DFT results

## Sc3Zn4In2 [C2/m, #12]
r2SCAN results
elastic constant C46: -3.9 GPa

## Zr5Co2Bi2 [Cmce, #64]
r2SCAN results
Zr 4d electron count per atom (filled states): 3.1
normalized first moment of the occupied Zr 4d projected density of states about E_F: -1.90 eV
Co 3d electron count per atom (filled states): 7.8
normalized first moment of the occupied Co 3d projected density of states about E_F: -1.87 eV
Bi 6s electron count per atom (filled states): 1.7
normalized first moment of the occupied Bi 6s projected density of states about E_F: -11.24 eV

## Cu2ZnY2S5 [Cm, #8]
MACE-MPA-0+D3(BJ) (machine-learned potential) results
remark: without LO-TO splitting
highest Γ-point phonon frequency: 359 cm⁻¹

## ScFeSi [Pnma, #62]
r2SCAN results
mean net atomic charge of Sc from Bader analysis: 1.52 e
mean net atomic charge of Fe from Bader analysis: -0.23 e
mean net atomic charge of Si from Bader analysis: -1.29 e

## TlYTe2 (10-14) [R-3m, #166], Te-terminated, with TlY beneath
r²SCAN+rVV10 results
directionally averaged tensile surface stress: 0.4 N/m

## Ga2TeS [P6_3mc, #186], free-standing 2D crystal, 4-layer
LDA results
cleaving energy: 0.19 J/m2

## Hf3Te [Pm-3m, #221]
r2SCAN results
magnetic moment per atom: 0.00 Bohr magnetons per atom

## SrAgGa4 [Cmcm, #63]
r2SCAN results
abs. cross section per particle volume (small sphere in water, 400–700 nm): 12 μm²/μm³
abs. cross section per particle volume (small sphere in water, 700–1350 nm): 2.6 μm²/μm³

## GaAl3As4 [Cm, #8]
PBEsol results
remark: without LO-TO splitting
highest Γ-point phonon frequency: 374 cm⁻¹

## Rb2NiAuO4 [Cm, #8]
r²SCAN+U results
T_ord (mean field): 9.3 K
Curie–Weiss θ: -9.3 K
spin-wave bandwidth: 4.8 meV
spin-wave velocity along the fastest direction: 4.1 km s⁻¹

## CaZn2In2 [I4/mmm, #139]
r2SCAN results
position of the reflectivity dip: 510 nm
R at the reflectance dip: 57 %

## Ca3BiP [Pnma, #62]
r²SCAN+rVV10 results
Bi 6s electron count per atom (filled states): 1.8
band center ε_6s − E_VBM of occupied Bi states: -9.73 eV
Bi 6p electron count per atom (filled states): 4.9
band center ε_6p − E_VBM of occupied Bi states: -1.08 eV
P 3p electron count per atom (filled states): 5.0
band center ε_3p − E_VBM of occupied P states: -1.54 eV

## Sr3GaRhO6 [R-3c, #167]
r2SCAN results
average Sr vibrational frequency ω_av: 148 cm⁻¹
average Ga vibrational frequency ω_av: 203 cm⁻¹
average Rh vibrational frequency ω_av: 269 cm⁻¹
average O vibrational frequency ω_av: 395 cm⁻¹

## HfTi2O (021) [Cmmm, #65]
r2SCAN results
electron work function: 3.79 eV

## C12H20N10O6Zn [P-1, #2]
r²SCAN+rVV10 results
m*_DOS (electrons): 13 m_0
N_c at 300 K: 1.2e+21 cm^-3
energy separation to the next conduction band: 0.09 eV
hole effective mass m_h*: 17 m_0
m_dh*: 12 m_0
effective density of states in the valence band at 300 K: 1.1e+21 cm^-3

## Cs3Mg2Cl7 [I4/mmm], electrons
r²SCAN+SOC results
thermoelectric power at 300 K and a carrier density of 1e+18 cm⁻³: -396 μV/K
thermoelectric power at 300 K and a carrier density of 1e+19 cm⁻³: -207 μV/K
thermoelectric power at 300 K and a carrier density of 1e+20 cm⁻³: -67 μV/K